Computed values

Formula & Space group & Theory & Remark & Result \\
\hline
Cr3GaC & Pm-3m & r2SCAN meta-GGA & - & colour parameter L* 76; a* 1; CIELAB b* 1; chroma in the CIE L*a*b* colour space 2 \\
Na$_{4}$Se$_{3}$S & P3m1 & GGA-PBEsol & - & average volume per atom 24.0 Å^3/atom \\
amorphous Zr71Ti14Al9Hf6 oxide & - & r²SCAN+rVV10 & a learned potential made the glass & harmonic c$_{V}$ at 100 K 0.174 J/(g K); harmonic c$_{V}$ at 150 K 0.280 J/(g K); harmonic c$_{V}$ at 200 K 0.364 J/(g K); harmonic c$_{V}$ at 250 K 0.427 J/(g K); harmonic c$_{V}$ at 300 K 0.473 J/(g K); harmonic c$_{V}$ at 400 K 0.531 J/(g K) \\
hexagonal MoP(10-10)/tetragonal GdVO$_{4}$(110) stack & - & r²SCAN+rVV10 with HSE06 band edges & this method failed a lab check: a barrier's change between two metals on one substrate; 4f levels left out & E$_{c}$ − E$_{F}$ at the interface 0.49 eV; E$_{F}$ − E$_{v}$ at the interface 3.97 eV \\